{"compound": "Li₃In₂AlTe₆", "space_group": "No. 122", "method": "r2SCAN with the gap of HSE06, with independent particles", "film extinction coefficient at 248 nm": 1.45, "real part of the film's complex refractive index at 248 nm": 2.86}
{"compound": "Sr₃NiIrO₆", "space_group": "No. 167", "method": "r2SCAN with the gap of HSE06, with independent particles", "film extinction coefficient at 248 nm": 0.26, "real part of the film's complex refractive index at 248 nm": 2.43}